Calculated properties

Compound & Space group & Theory & ω_LO,max [cm⁻¹] \\
\hline
CaCu3O4 & Pm-3n & PBEsol+U & 552 \\